formula & space group & theory & result \\
\hline
LaCoZn2Ga & P4/mmm & r2SCAN + spin-orbit coupling & orbital moment per Co atom (M ∥ c) 0.043 Bohr magnetons; m$_{orb}$(La) for M ∥ a -0.004 Bohr magnetons; m$_{orb}$(Co) for M ∥ a 0.046 Bohr magnetons \\
InVTe3 & P21/m & r2SCAN + spin-orbit coupling & orbital moment μ$_{L}$ of V for spins parallel to [0.18 0 1] -0.017 Bohr magnetons; μ$_{orb}$ of V (spins ∥ b) -0.039 Bohr magnetons \\
cubic VCrFe$_{6}$ & No. 200 & r2SCAN + spin-orbit coupling & m$_{orb}$(V) for M ∥ a -0.029 Bohr magnetons; m$_{orb}$(Cr) for M ∥ a -0.026 Bohr magnetons; m$_{orb}$(Fe) for M ∥ a 0.041 Bohr magnetons \\
FeAl2B2 & P4/mbm & r2SCAN + spin-orbit coupling & orbital moment per Fe atom (M ∥ c) 0.010 Bohr magnetons \\
NiRh4ZnGa2 & P4/mmm & r2SCAN + spin-orbit coupling & orbital moment per Ni atom (M ∥ c) 0.081 Bohr magnetons; m$_{orb}$(Ni) for M ∥ a 0.088 Bohr magnetons \\
cubic TiNi$_{4}$Rh & No. 216 & r2SCAN + spin-orbit coupling & m$_{orb}$(Ti) for M ∥ a -0.006 Bohr magnetons; m$_{orb}$(Ni) for M ∥ a 0.026 Bohr magnetons; m$_{orb}$(Rh) for M ∥ a 0.045 Bohr magnetons \\
1T-VSe2 & P-3m1 & r2SCAN + spin-orbit coupling & orbital moment per V atom (M ∥ c) -0.027 Bohr magnetons; m$_{orb}$(V) for M ∥ a -0.022 Bohr magnetons \\
rhombohedral Co$_{2}$Te$_{3}$ & No. 167 & r2SCAN + spin-orbit coupling & orbital moment per Co atom (M ∥ c) 0.056 Bohr magnetons; m$_{orb}$(Co) for M ∥ a 0.069 Bohr magnetons \\
cubic Sc$_{12}$Co$_{6}$Ru & No. 204 & r2SCAN + spin-orbit coupling & m$_{orb}$(Sc) for M ∥ a -0.003 Bohr magnetons; m$_{orb}$(Co) for M ∥ a 0.036 Bohr magnetons; m$_{orb}$(Ru) for M ∥ a 0.011 Bohr magnetons \\
hexagonal LaCo$_{2}$ & No. 191 & r2SCAN + spin-orbit coupling & orbital moment per Co atom (M ∥ c) 0.056 Bohr magnetons; m$_{orb}$(Co) for M ∥ a 0.066 Bohr magnetons \\
tetragonal La$_{4}$FeZn$_{3}$ & No. 123 & r2SCAN + spin-orbit coupling & orbital moment per Fe atom (M ∥ c) 0.042 Bohr magnetons; m$_{orb}$(Fe) for M ∥ a 0.043 Bohr magnetons \\
tetragonal Fe$_{2}$Pd$_{5}$Cu & No. 139 & r2SCAN + spin-orbit coupling & orbital moment per Cu atom (M ∥ c) 0.007 Bohr magnetons; m$_{orb}$(Cu) for M ∥ a 0.006 Bohr magnetons \\
Cs2AgVCl6 & C2/m & r2SCAN + spin-orbit coupling & μ$_{orb}$ of V (spins ∥ b) -0.043 Bohr magnetons \\
tetragonal CrRu$_{5}$Al$_{4}$ & No. 123 & r2SCAN + spin-orbit coupling & orbital moment per Cr atom (M ∥ c) 0.019 Bohr magnetons \\
orthorhombic Ti$_{6}$Fe$_{5}$Ir & No. 71 & r2SCAN + spin-orbit coupling & orbital moment per Ir atom (M ∥ c) 0.023 Bohr magnetons \\
tetragonal NbCo$_{2}$Pd & No. 123 & r2SCAN + spin-orbit coupling & orbital moment per Co atom (M ∥ c) 0.030 Bohr magnetons; m$_{orb}$(Nb) for M ∥ a -0.008 Bohr magnetons; m$_{orb}$(Co) for M ∥ a 0.032 Bohr magnetons \\